DFT results

PBEsol+DMFT at 600 K with a fixed double counting gives Fe₃Nb₂Si (space group P6₃/mmc, hexagonal) (double counting: fixed, kelvin: 600) a magnetic-ion PDOS normalized to the total DOS at the poorer DMFT gap edge (0 when the gap is absent or determined by a wide band) of 0.0 %.

PBEsol+DMFT at 600 K with a fixed double counting predicts that SnNi₄Mn₄As₃ (space group I4̄2m, tetragonal) (double counting: fixed, kelvin: 600) has a magnetic-ion PDOS normalized to the total DOS at the poorer DMFT gap edge (0 when the gap is absent or determined by a wide band) of 0.0 %.

PBEsol+DMFT at 600 K gives V₂MnO₄ (space group I4₁/a, tetragonal) (double counting: following, kelvin: 600) a magnetic-ion PDOS normalized to the total DOS at the poorer DMFT gap edge (0 when the gap is absent or determined by a wide band) of 85 %.

PBEsol+DMFT at 600 K with a fixed double counting gives NiAs-type CoSb (space group P63/mmc) (double counting: fixed, kelvin: 600) a magnetic-ion PDOS normalized to the total DOS at the poorer DMFT gap edge (0 when the gap is absent or determined by a wide band) of 0.0 %.

PBEsol+DMFT at 600 K with a fixed double counting predicts that FeCoIr2 (space group Pmma) (double counting: fixed, kelvin: 600) has a magnetic-ion PDOS normalized to the total DOS at the poorer DMFT gap edge (0 when the gap is absent or determined by a wide band) of 0.0 %.

PBEsol+DMFT at 600 K with a fixed double counting predicts that MnCoSi2 (space group P21) (double counting: fixed, kelvin: 600) has a magnetic-ion PDOS normalized to the total DOS at the poorer DMFT gap edge (0 when the gap is absent or determined by a wide band) of 0.0 %.

PBEsol+DMFT at 600 K with a fixed double counting predicts that Cu₂Ni₆Co₉Y₂ (space group C2/m, monoclinic) (double counting: fixed, kelvin: 600) has a magnetic-ion PDOS normalized to the total DOS at the poorer DMFT gap edge (0 when the gap is absent or determined by a wide band) of 0.0 %.

PBEsol+DMFT at 600 K with J = 0.44 eV and a fixed double counting gives antiperovskite ZnCo₃N (j: 0.44, double counting: fixed, kelvin: 600) a magnetic-ion PDOS normalized to the total DOS at the poorer DMFT gap edge (0 when the gap is absent or determined by a wide band) of 0.0 %.

PBEsol+DMFT at 600 K predicts that MnP₂O₇ (space group P6₃/m, hexagonal) has a magnetic-ion PDOS normalized to the total DOS at the poorer DMFT gap edge (0 when the gap is absent or determined by a wide band) of 56 % and a DMFT average long-lived local moment per Mn atom of 3.0 Bohr magnetons.

PBEsol+DMFT at 600 K predicts that double perovskite CrSr₂SbO₆ (space group C2/m, monoclinic) has a magnetic-ion PDOS normalized to the total DOS at the poorer DMFT gap edge (0 when the gap is absent or determined by a wide band) of 62 % and a DMFT average long-lived local moment per Cr atom of 2.9 Bohr magnetons.

PBEsol+DMFT at 600 K with U = 5.6 eV predicts that Cr₂CaO₄ (space group Fd3̄m, cubic) (u: 5.6, double counting: following, kelvin: 600) has a magnetic-ion PDOS normalized to the total DOS at the poorer DMFT gap edge (0 when the gap is absent or determined by a wide band) of 82 %.

PBEsol+DMFT at 600 K with a fixed double counting gives LaCo2B2 (space group I4/mmm) (double counting: fixed, kelvin: 600) a magnetic-ion PDOS normalized to the total DOS at the poorer DMFT gap edge (0 when the gap is absent or determined by a wide band) of 0.0 %.

PBEsol+DMFT at 600 K with a fixed double counting gives AlNiCoMn (space group F4̄3m, cubic) (double counting: fixed, kelvin: 600) a magnetic-ion PDOS normalized to the total DOS at the poorer DMFT gap edge (0 when the gap is absent or determined by a wide band) of 0.0 %.

PBEsol+DMFT at 600 K with a fixed double counting gives rhombohedral Ni₃S₂ (double counting: fixed, kelvin: 600) a magnetic-ion PDOS normalized to the total DOS at the poorer DMFT gap edge (0 when the gap is absent or determined by a wide band) of 0.0 %.

PBEsol+DMFT at 600 K predicts that Cr₂Sr₃O₅ (space group Immm, orthorhombic) (double counting: following, kelvin: 600) has a magnetic-ion PDOS normalized to the total DOS at the poorer DMFT gap edge (0 when the gap is absent or determined by a wide band) of 63 %.

PBEsol+DMFT at 600 K gives Mn₃Li₂B₂O₇ (space group Cc, monoclinic) (double counting: following, kelvin: 600) a magnetic-ion PDOS normalized to the total DOS at the poorer DMFT gap edge (0 when the gap is absent or determined by a wide band) of 0.0 %.